Cs2Cd2Cl3Br3 (space group P-6m2) by GGA-PBE => cell volume V 352.8 Å³, number of formula units Z 1, volume per atom 35.28 Å³
Ag7Cu (space group P4/mmm) by MACE-MPA-0 (machine-learned potential) => cell volume V 138.3 Å³, number of atoms in the cell 8
Ba2TiSnO6 (space group Fm-3m) by r²SCAN+rVV10 => cell volume V 531.2 Å³, number of atoms in the cell 40
LiCuO2 (space group I41/amd) by r²SCAN+U+rVV10 => cell volume V 132.2 Å³, number of formula units Z 4
V3W2Mo3 (space group Immm) by PET-OMat-S (machine-learned potential) => cell volume V (16 atoms) 239.3 Å³, volume per atom 14.96 Å³
K5AgCl6 (space group C2/m) by r²SCAN+rVV10 => cell volume V (24 atoms) 680.4 Å³
InGa3Sb3As (space group Pmm2) by MACE-MPA-0 (machine-learned potential) => cell volume V 237.6 Å³, number of formula units Z 1
ZnSe (space group R3m) by GGA-PBEsol => cell volume V (hexagonal axes, 30 atoms) 672.6 Å³
Ga3AlP4 (space group Amm2) by GGA-PBEsol => cell volume V 322.9 Å³, number of formula units Z 2
Cd2CuC10N4O8H14Cl4 (space group P-1) by BEEF-vdW => cell volume V (43 atoms) 575.4 Å³
Cs2ThCl6 (space group P-3m1) by r²SCAN+rVV10 => cell volume V (9 atoms) 294.1 Å³
CrTlIn2 (space group P42/mnm) by GGA-PBE => cell volume V 378.9 Å³, number of formula units Z 4